Formula, Space group, Theory, Unit cell volume [Å³], Number of formula units Z
trigonal Mg2CdP2, P3m1, r2SCAN+rVV10, 98.95, 1